First-principles data

RuPtGaAl [F-43m] was studied in r²SCAN, where its lowest optical phonon at the zone centre (negative if imaginary) equals 158.8 cm⁻¹, its electron-phonon coupling constant λ equals 0.228 and its electrons' mean free path at 300 K equals 30.40 nm. Fr₂MnTe₂S₆ [P3̄c1] was studied in r2SCAN+rVV10, where its energy above hull equals 9 meV/atom, its density equals 4.63 g/cm³ and its formation energy with spin-orbit coupling equals -0.684 eV/atom. Within r²SCAN, SrSi7N10 [Pc] is found to have an energy above hull of 16 meV/atom, a cohesive energy of 5.89 eV/atom and a density of 3.32 g/cm³. La₂AgP₂O [C2/m] (at 600 kelvin) was studied in r²SCAN, where its median free path (heat carriers) equals 15 nm, its median speed (heat carriers) equals 2.3 km/s and its median lifetime (heat carriers) equals 5.4 ps. BaAl₄O₇ [C2/c] was studied in r²SCAN, where its rms displacement at 298 K (O, a) equals 0.095 Å, its rms displacement at 298 K (O, b) equals 0.090 Å and its rms displacement at 298 K (O, c) equals 0.086 Å. Within r2SCAN+U, Y₂ZnMnO₆ [P2₁/c] is found to have a mean Bader charge (Y) of 2.25 e, a mean Bader charge (Zn) of 1.37 e, a mean Bader charge (Mn) of 1.98 e and a mean Bader charge (O) of -1.31 e. Within r²SCAN, Sr2Pt3ZnSn4 [P-4m2] is found to have a states at Fermi level with spin-orbit coupling of 0.40 per eV per atom. Within r2SCAN+rVV10, Sr₂LaIr [Amm2] is found to have an elastic constant (C44) of 19.2 GPa, an elastic constant (C55) of 5.5 GPa and an elastic constant (C66) of 11.9 GPa. Within r²SCAN, Sr₂PtAgZn₆ [C2/m] is found to have a plasma frequency of 4.02 eV, a rms Fermi velocity of 5.17 ×10⁵ m/s, a resistivity times mean free path of 16.7 ×10⁻¹⁶ Ω m², a lowest plasma frequency of 3.32 eV, a highest plasma frequency of 4.60 eV and a resistivity times mean free path along best axis of 13.1 ×10⁻¹⁶ Ω m². YRh₂Al₃ [P6/mmm] was studied in r²SCAN, where its interband ε2 (3 eV) equals 6.1 and its interband ε2 (5 eV) equals 8.3. Within GGA-PBEsol, CuAgSe₃ [C2] is found to have a volume of 21 Å³ per atom. COTe [R3m] was studied in rev-vdW-DF2, where its bulk modulus equals 5 GPa. MgTiIrGa [F-43m] was studied in r2SCAN + spin-orbit coupling (remark: The undoped crystal's own electrons and holes change the coefficient by 10 μV/K or more up to 10¹⁸ per cm³ at 900 K, and the second set's often at heavier doping and lower temperature too. Those values hang on the gap, and on giving electrons and holes the same relaxation time. HSE06 gives these bands a gap of 1.49 eV), where its undoped Seebeck coefficient (600 K) equals 382 μV/K and its undoped Seebeck coefficient (900 K) equals 292 μV/K. Within HISS, Ca₂AuZn₂ [Immm] is found to have a lowest optical phonon at the zone centre (negative if imaginary) of 58.85 cm⁻¹. Within r²SCAN, FeZnGe [Pmmm] is found to have a states at the Fermi level of 0.35 per eV per atom. A sheet of Zr2Sn3S5Se5 [Cm] (2 layers) was studied in r2SCAN+D3(BJ), where its cleavage energy equals 0.3 J/m². Within r2SCAN+rVV10, AgCuSF₆ [P1] is found to have a volume of 13 Å³ per atom. Within r²SCAN, HfZr₈Os₃B₁₂ [Pmm2] is found to have a volume of 12 Å³ per atom. NiAuS₂ [P6₃/mmc] was studied in r²SCAN, where its energy of formation equals -0.3 eV per atom. lithium hexahydroxoplatinate(IV) [P3̄] was studied in r2SCAN+rVV10, where its rms displacement along one axis at 298 K (Li) equals 0.123 Å, its rms displacement along one axis at 298 K (Pt) equals 0.074 Å, its rms displacement along one axis at 298 K (O) equals 0.101 Å and its rms displacement along one axis at 298 K (H) equals 0.153 Å. Within r2SCAN+U+rVV10, SrMnInBr₅ [C2/c] is found to have a mean electron mass of 1.80 electron masses. Within r2SCAN with HSE06 band edges, N on the O site (N(O)) in BaSi(PO₄)₂ [C2/m] (Wyckoff 8j, x = 0.02, y = 0.25, z = 0.33) (remark: further charges may be stable) is found to have a transition level above valence band (0/-1) of 2.81 eV and a transition level below conduction band (0/-1) of 4.58 eV. Within r²SCAN, β-beryllium hydroxide is found to have an electrons per atom (filled shells, O 2p) of 5.0, a band centre from the valence band top (filled shells, O 2p) of -2.60 eV, an electrons per atom (filled shells, H 1s) of 0.4 and a band centre from the valence band top (filled shells, H 1s) of -5.22 eV. CuZn(110) on Zr-ended Zr2SnC(0001) (211 MAX structure) was studied in r2SCAN+rVV10, where its work of separation equals 3.64 J/m², its work of adhesion (at most twice the metal's surface energy) equals 3.23 J/m², its contact angle equals 0 degrees and its spacing equals 2.35 Å.